tetragonal F2Sr2Tl (I4/mmm) by r2SCAN+rVV10 -> unit-cell volume (10 atoms) 236.1 Å³, volume per atom 23.61 Å³
Zn3AgCu2 (P4/mmm) by PBEsol -> cell volume 79.62 Å³, number of atoms in the cell 6, volume per atom 13.27 Å³
tetragonal Cs2F5Hg (P4/mmm) by HSE06 -> conventional cell volume 194.5 Å³, number of formula units Z 1, volume per atom 24.32 Å³
orthorhombic B8CrRu (Fdd2) by r²SCAN -> unit cell volume (80 atoms) 620.0 Å³
monoclinic Ag2S3SnTeZn (Cm) by PBEsol -> unit cell volume 385.5 Å³, number of formula units Z 2, volume per atom 24.09 Å³
cubic GeNbNi (F-43m) by LDA -> unit cell volume 179.4 Å³, number of atoms in the cell 12
monoclinic AlBi2O5 (P2_1) by r2SCAN+rVV10 -> volume of the conventional unit cell 433.6 Å³, number of atoms in the cell 32, volume per atom 13.55 Å³
hexagonal Br2CsI (P6_3/mmc) by HSE06 -> conventional cell volume 500.9 Å³, number of formula units Z 2
monoclinic ordered Hf0.5Zr0.5S2 (P2/m) by PBE+D3(BJ) -> unit cell volume 129.9 Å³, number of atoms in the cell 6
cubic AlLi2Pt (F-43m) by rSCAN -> conventional cell volume 219.2 Å³, number of atoms in the cell 16
cubic F6KTa (Fm-3m) by PBE0 -> cell volume V 768.0 Å³, number of formula units Z 4, volume per atom 24.00 Å³
monoclinic Ba3LaO4 (C2/m) by r²SCAN -> volume of the unit cell 319.0 Å³, number of atoms in the cell 16